DFT results

CdMnWI7 in C2/m
functional: r2SCAN+U+rVV10
cell volume V (40 atoms): 1433 Å³

W2Ta in I4/mmm
functional: rSCAN
cell volume V (6 atoms): 98.20 Å³